First-principles data

LaAuZn2Sn [#107]; HISS; unit-cell volume 221.6 Å³; number of atoms in the cell 10; volume per atom 22.16 Å³
Ga2InN3 [C2/m]; LDA; volume of the unit cell (24 atoms) 249.9 Å³
V2Al [#63]; r2SCAN; unit cell volume 166.0 Å³; number of atoms in the cell 12
W3Mo4 [#160]; PET-OMat-S (machine-learned potential); unit-cell volume (hexagonal axes) 344.8 Å³; number of atoms in the cell 21
NbZnGa [#129]; r2SCAN; conventional cell volume 93.12 Å³; number of formula units Z 2; volume per atom 15.52 Å³
Ce3InN [#221]; MACE-MPA-0 (machine-learned potential); cell volume V (5 atoms) 119.2 Å³; volume per atom 23.85 Å³
Zr3RhAu2Zn3 [P-62m]; r2SCAN; cell volume 157.4 Å³; number of formula units Z 1
ZrNiGe [#62]; r2SCAN; cell volume V 186.5 Å³; number of atoms in the cell 12